Calculated properties

Within HSE06, KNb3Mo2O14 in R-3m is found to have a unit cell volume (hexagonal axes, Z = 3) of 1039 Å³.

Within r2SCAN, Ca2Pd2Si in Fdd2 is found to have a cell volume V (40 atoms) of 840.0 Å³ and a volume per atom of 21.00 Å³.